DFT results

According to DFT-r2SCAN, Ag2Au2Zn5 (C2/m) has an electric field gradient V$_{zz}$ at Ag of 3.24 ×10²¹ V/m² and an asymmetry parameter η of the Ag EFG tensor of 0.52. According to r2SCAN+U, Na3LiCuTeO6 (C2) has an electric field gradient V$_{zz}$ at Li of 0.166 ×10²¹ V/m², an asymmetry parameter η of the Li EFG tensor of 0.13, a Li quadrupolar coupling magnitude of 0.160 MHz, a highest ν$_{NQR}$(Li) of 0.080 MHz, an electric field gradient V$_{zz}$ at Cu of -19.7 ×10²¹ V/m² and an asymmetry parameter η of the Cu EFG tensor of 0.12. At the r2SCAN+U level, GaCrSbO6 (P42nm) shows an electric field gradient V$_{zz}$ at Ga of 2.43 ×10²¹ V/m², an asymmetry parameter η of the Ga EFG tensor of 0.05, a Ga quadrupolar coupling magnitude of 10.1 MHz, a highest ν$_{NQR}$(Ga) of 5.03 MHz, an electric field gradient V$_{zz}$ at Cr of -9.91 ×10²¹ V/m² and an asymmetry parameter η of the Cr EFG tensor of 0.30. At the r2SCAN+U level, tetragonal Ca$_{2}$CrF$_{6}$ (P4$_{2}$/mnm) shows an electric field gradient V$_{zz}$ at Ca of 3.09 ×10²¹ V/m², an asymmetry parameter η of the Ca EFG tensor of 0.51, a Ca quadrupolar coupling magnitude of 3.05 MHz, a highest ν$_{NQR}$(Ca) of 0.636 MHz, an electric field gradient V$_{zz}$ at Cr of 10.7 ×10²¹ V/m² and an asymmetry parameter η of the Cr EFG tensor of 0.21. According to DFT-r2SCAN, FrKHfO3 (Cmcm) has an electric field gradient V$_{zz}$ at Hf of -16.8 ×10²¹ V/m², an asymmetry parameter η of the Hf EFG tensor of 0.76, a Hf quadrupolar coupling magnitude of 1370 MHz and a highest ν$_{NQR}$(Hf) of 275 MHz. At the r2SCAN+U level, tetragonal Ba$_{2}$SrFe$_{2}$O$_{6}$ (I4/mmm) shows an electric field gradient V$_{zz}$ at Ba of -1.80 ×10²¹ V/m², an asymmetry parameter η of the Ba EFG tensor of 0.00, a Ba quadrupolar coupling magnitude of 10.3 MHz, a highest ν$_{NQR}$(Ba) of 5.13 MHz, an electric field gradient V$_{zz}$ at Sr of -5.19 ×10²¹ V/m² and an asymmetry parameter η of the Sr EFG tensor of 0.00. At the r2SCAN+rVV10 level, rhombohedral RbGdTeS (R3m) shows an electric field gradient V$_{zz}$ at Rb of -4.68 ×10²¹ V/m², an asymmetry parameter η of the Rb EFG tensor of 0.00, a Rb quadrupolar coupling magnitude of 15.1 MHz, a highest ν$_{NQR}$(Rb) of 7.56 MHz, an electric field gradient V$_{zz}$ at Gd of 4.15 ×10²¹ V/m² and an asymmetry parameter η of the Gd EFG tensor of 0.00. At the r2SCAN+rVV10 level, ULi2Cl6 (P-31c) shows an electric field gradient V$_{zz}$ at Cl of 2.13 ×10²¹ V/m², an asymmetry parameter η of the Cl EFG tensor of 0.22, a Cl quadrupolar coupling magnitude of 4.20 MHz and a highest ν$_{NQR}$(Cl) of 2.12 MHz. At the DFT-r2SCAN level, tetragonal CaCuIn$_{3}$ (I4mm) shows an electric field gradient V$_{zz}$ at Ca of 1.43 ×10²¹ V/m², an asymmetry parameter η of the Ca EFG tensor of 0.00, a Ca quadrupolar coupling magnitude of 1.41 MHz, a highest ν$_{NQR}$(Ca) of 0.302 MHz, an electric field gradient V$_{zz}$ at Cu of -2.03 ×10²¹ V/m² and an asymmetry parameter η of the Cu EFG tensor of 0.00. At the DFT-r2SCAN level, HfRhIr (P63/mmc) shows an electric field gradient V$_{zz}$ at Hf of 9.08 ×10²¹ V/m², an asymmetry parameter η of the Hf EFG tensor of 0.00, a Hf quadrupolar coupling magnitude of 740 MHz, a highest ν$_{NQR}$(Hf) of 159 MHz, an electric field gradient V$_{zz}$ at Rh of 12.8 ×10²¹ V/m² and an asymmetry parameter η of the Rh EFG tensor of 0.00. At the DFT-r2SCAN level, monoclinic HfPd$_{2}$Au$_{6}$ (C2/m) shows an electric field gradient V$_{zz}$ at Hf of 6.09 ×10²¹ V/m², a Hf quadrupolar coupling magnitude of 496 MHz, a highest ν$_{NQR}$(Hf) of 104 MHz, an electric field gradient V$_{zz}$ at Pd of -4.40 ×10²¹ V/m² and an asymmetry parameter η of the Pd EFG tensor of 0.07. According to r2SCAN+rVV10, Na2Ag2HgCl6 (C2/m) has an electric field gradient V$_{zz}$ at Na of 0.113 ×10²¹ V/m², an asymmetry parameter η of the Na EFG tensor of 0.25, a Na quadrupolar coupling magnitude of 0.284 MHz, a highest ν$_{NQR}$(Na) of 0.144 MHz, an electric field gradient V$_{zz}$ at Ag of -3.44 ×10²¹ V/m² and an asymmetry parameter η of the Ag EFG tensor of 0.19.